Computed values

crystal & symmetry & theory & unit cell volume [Å³] & number of atoms in the cell \\
\hline
MoMn$_2$C & C222$_1$ & DFT-r2SCAN & 192.3 & 16 \\